orthorhombic ordered MgTe₀.₇₅S₀.₂₅ (No. 31) by r2SCAN and r2SCAN+rVV10 → largest n³r divided by the dielectric constant along the field 0.69 pm/V